compound	space group	system	method	result
orthorhombic CoLa2O4	-	-	DFT-HSE06	computed minimum direct band gap 3.31 eV
tetragonal AlGaCo2	P4/mmm, No. 123	-	DFT-r2SCAN	modulus of rigidity (G) 108 GPa; Young's modulus 271 GPa
monoclinic ZnCu2SiSe2S2	C2, No. 5	Cu-site Mg (MgCu)	r²SCAN with HSE06 band edges	transition level ε(+/0) measured from the VBM 2.03 eV; transition level ε(+/0) measured down from the CBM 0.03 eV
tetragonal Mo5WTa4	P4/mmm, No. 123	-	DFT-r2SCAN	Vzz at the W nucleus -4.49 ×10²¹ V/m²; electric field gradient asymmetry η at the tungsten nucleus 0.00
orthorhombic Nb2HfCN2	Immm, No. 71	-	PBEsol+DMFT	maximum long-time d-shell magnetic moment in the paramagnetic phase 0.071 Bohr magnetons; instantaneous d-shell moment (maximum over sites) 1.627 Bohr magnetons; mass enhancement factor 1.086
tetragonal MnErSi	P4/nmm, No. 129	-	DFT-r2SCAN	E_compound − E_competing phases -6 meV per atom; total DOS at the Fermi energy 0.54 per eV per atom
cubic TlEr	Pm-3m, No. 221	-	DFT-r2SCAN	mean Bader effective charge QB of Er 1.39 e; mean Bader effective charge QB of Tl -1.39 e
monoclinic RhBi2S4Cl	C2/m, No. 12	-	r²SCAN+rVV10 shifted to the HSE06 gap	computed absorption onset relative to the band gap 0.30 eV; direct absorption edge (α = 10 μm⁻¹) 2.11 eV; direct-transition absorption coefficient α(589 nm) 9.6 per μm; limiting efficiency of a 0.5-micrometre-thick solar cell based on the direct absorption spectrum 22.1 %
trigonal Mn6N	P-31m, No. 162	-	SevenNet-l3i5 (machine-learned potential)	ΔHf -0.10 eV atom⁻¹
yttrium hafnate pyrochlore	-	-	DFT-r2SCAN	modulus of rigidity (G) 103 GPa; Young's modulus 260 GPa
germanium(100) with a rhenium monosilicide overlayer	-	-	r²SCAN with HSE06 band edges	Schottky barrier to the conduction band 0.71 eV; Schottky barrier to the valence band -0.06 eV
triclinic Bi2BaF12	P-1, No. 2	-	GW (G0W0 from r²SCAN)	computed bandgap energy 6.53 eV
monoclinic AlGa3N4	Pm, No. 6	-	DFT-r2SCAN	electronic dielectric permittivity εel (r2SCAN meta-GGA) 5.07
MnB2O4	P21/c	-	r²SCAN+U	pressure derivative of the band gap 2.8 meV/GPa; computed ∂Eg/∂(ln V) -0.47 eV; computed change in the smallest direct energy gap per unit volumetric strain -0.45 eV; logarithmic volume derivative of the magnetic moment 0.05; K 169 GPa
cubic BiPt4Ca	F-43m, No. 216	-	DFT-r2SCAN	L* (CIELAB colour) 76; a* 8; CIELAB b* -4; CIE 1976 a,b chroma 9
TiCoP	Pnma	-	DFT-r2SCAN	shortest Co–P distance 2.23 Å; shortest Ti–P distance 2.51 Å